Task: estimate the r2SCAN result for La3NTe3 [Pnma].
Answer: net magnetisation per formula unit 0.00 Bohr magnetons